{"compound": "Mn3RhTe8", "space_group": "R-3m", "method": "rVV10", "cell volume V (hexagonal axes, 36 atoms) [Å³]": 976.5, "volume per atom [Å³]": 27.13}
{"compound": "K5CsAs2", "space_group": "P3m1", "method": "r2SCAN+rVV10", "cell volume V [Å³]": 305.4, "number of formula units Z": 1, "volume per atom [Å³]": 38.17}
{"compound": "germanium carbide (GeC)", "space_group": "P-4m2", "method": "PET-OMat-S (machine-learned potential)", "remark": "doubtful: it relaxed to a cell whose proportions differ from the given one's by over 8%", "unit cell volume [Å³]": 100.7, "number of formula units Z": 4}
{"compound": "Hf2Cu2In2Se5S", "space_group": "Pm", "method": "r2SCAN", "unit cell volume (12 atoms) [Å³]": 288.1, "volume per atom [Å³]": 24.01}
{"compound": "Zn2ZrHf", "space_group": "P4mm", "method": "PET-OMAD-S (machine-learned potential)", "unit cell volume (4 atoms) [Å³]": 71.39}
{"compound": "GaIn3P3Sb", "space_group": "Pmm2", "method": "PBEsol", "unit cell volume [Å³]": 206.8, "number of formula units Z": 1}
{"compound": "Zn2NbTa", "space_group": "P4mm", "method": "r2SCAN+D3(BJ)+SOC", "unit-cell volume [Å³]": 65.16, "number of formula units Z": 1}
{"compound": "Y5ScAl3", "space_group": "P-62m", "method": "r2SCAN", "unit cell volume (18 atoms) [Å³]": 464.8}
{"compound": "Al2Cu2Co", "space_group": "I4/mmm", "method": "EAM (force field)", "cell volume [Å³]": 137.2, "number of formula units Z": 2}
{"compound": "BaSr2O4", "space_group": "Immm", "method": "r2SCAN", "unit cell volume (Z = 2) [Å³]": 246.3}
{"compound": "BAl3PSb3", "space_group": "R3m", "method": "LDA", "cell volume (hexagonal axes, Z = 3) [Å³]": 577.1}
{"compound": "Al4Co3FeMn4", "space_group": "I4mm", "method": "N12", "unit-cell volume (24 atoms) [Å³]": 269.4, "volume per atom [Å³]": 11.23}
{"compound": "Mg2GeO4", "space_group": "I-42d", "method": "PBEsol+U", "unit-cell volume (Z = 4) [Å³]": 338.2, "volume per atom [Å³]": 12.08}
{"compound": "Ga4SbAs2P", "space_group": "P-42m", "method": "PBEsol", "unit cell volume [Å³]": 187.2, "number of formula units Z": 1}
{"compound": "AlGa4InN6", "space_group": "P3m1", "method": "LDA", "cell volume [Å³]": 140.3, "number of formula units Z": 1, "volume per atom [Å³]": 11.69}
{"compound": "Rh3ScO6", "space_group": "R-3", "method": "r2SCAN", "conventional cell volume (hexagonal axes, Z = 6) [Å³]": 651.0}